First-principles data

Task: estimate the r2SCAN meta-GGA result for Ba6PtAg3 (P21/c).
Answer: resistivity times mean free path along worst axis 61.8 ×10⁻¹⁶ Ω m²

Q: What does r²SCAN+rVV10 give for In4As3Se (I-42m)?
A: The resistivity times mean free path along worst axis is 31.6 ×10⁻¹⁶ Ω m².